Computed values

At the HSE06+D3 level, Na7AsS2 [I4/mmm] shows a total spin moment of 0.00 μB/formula unit.
According to HSE06, orthorhombic SrEr2O4 [Pnma, orthorhombic] (remark: 4f moments left out) has a total spin moment of 0.00 μB/formula unit.
At the r²SCAN level, tetragonal RaB3O5Cl [P-421m, tetragonal] shows a total spin moment of 0.00 μB/formula unit.
At the GGA-PBEsol level, TiNbCo3Al3 [P-4m2] (remark: another spin order may be lower) shows a total spin moment of 2.07 μB/formula unit.
At the HSE06+D3(BJ) level, orthorhombic HoSI [Pmmn, orthorhombic] (remark: other calculations of this phase find no net moment) shows a total spin moment of 4.00 μB/formula unit.
According to r²SCAN+rVV10, Fe5B2 [C2/c] has a total spin moment of 11.52 μB/formula unit.
According to r²SCAN, triclinic Sr2CrTeO6 [P-1, triclinic] has a total spin moment of 0.00 μB/formula unit.
According to r²SCAN, monoclinic Sm3ReO8 [P21/c, monoclinic] (remark: 4f moments left out) has a total spin moment of 0.00 μB/formula unit.
At the r²SCAN level, monoclinic Zr2SnMoTe8 [P2/m, monoclinic] (remark: not the ground state) shows a total spin moment of 1.34 μB/formula unit.
According to r²SCAN+U, Co4F13 [Immm] has a total spin moment of 1.00 μB/formula unit.
According to GGA-PBEsol, tetragonal Fe2CoAl [P4/mmm, tetragonal] (remark: another spin order may be lower) has a total spin moment of 5.46 μB/formula unit.
According to HSE06, monoclinic Mg3Hf2Ta2N8 [C2/m, monoclinic] has a total spin moment of 0.00 μB/formula unit.
According to r²SCAN, rhombohedral Nb3N2 [R-3c, rhombohedral] has a total spin moment of 0.00 μB/formula unit.
According to r²SCAN+rVV10, Ce2Ag5CdTe6 [P1] has a total spin moment of 3.00 μB/formula unit.
At the LDA level, monoclinic CrZnSSe [Cm, monoclinic] (remark: not the ground state) shows a total spin moment of 0.00 μB/formula unit.
At the r²SCAN level, tetragonal NbVO5 [P4/nmm, tetragonal] shows a total spin moment of 0.00 μB/formula unit.
According to TM, orthorhombic Ti3VRu2Si4 [Amm2, orthorhombic] (remark: another spin order may be lower) has a total spin moment of 0.87 μB/formula unit.
At the r²SCAN+rVV10 level, CsCl-type SrTe shows a total spin moment of 0.00 μB/formula unit.
At the r²SCAN level, hexagonal GaZr4N3 [P63/mmc, hexagonal] shows a total spin moment of 0.00 μB/formula unit.
At the r²SCAN+rVV10 level, orthorhombic MgNiGaO4 [Imma, orthorhombic] (remark: another spin order may be lower) shows a total spin moment of 1.00 μB/formula unit.
According to DD-PBE0, monoclinic PbMnBr2I2 [C2/m, monoclinic] (remark: another spin order may be lower) has a total spin moment of 5.00 μB/formula unit.
According to GGA-PBEsol, tetragonal Mg14CuFeO16 [P4/mmm, tetragonal] has a total spin moment of 4.42 μB/formula unit.
At the r²SCAN level, Mn4Sb3As [P-6m2] shows a total spin moment of 15.0 μB/formula unit.
At the HSE06 level, ZnAl2Se2S2 [C2] shows a total spin moment of 0.00 μB/formula unit.
According to r²SCAN+rVV10, imiterite (Ag2HgS2) [P21/c, monoclinic] has a total spin moment of 0.00 μB/formula unit.
According to r²SCAN, Rh3PtAl4 [P4/mmm] has a total spin moment of 0.00 μB/formula unit.
According to HSE06, monoclinic MgZnV2F10 [C2, monoclinic] (remark: another spin order may be lower) has a total spin moment of 4.00 μB/formula unit.
According to GGA-PBEsol, cubic LuMgRhPt [F-43m, cubic] has a total spin moment of 0.00 μB/formula unit.
At the GGA-PBEsol level, tetragonal SmLaSb2Te2 [P4mm, tetragonal] (remark: another spin order may be lower) shows a total spin moment of 5.22 μB/formula unit.
At the r²SCAN level, tetragonal ErYbMg2 [P4/mmm, tetragonal] (remark: 4f moments left out) shows a total spin moment of 0.38 μB/formula unit.
According to r²SCAN+rVV10, monoclinic Li4Ge4Te3Se3 [Cm, monoclinic] has a total spin moment of 0.00 μB/formula unit.
At the HSE06+D3 level, trigonal Sb4SiS7 [P-3m1, trigonal] shows a total spin moment of 0.00 μB/formula unit.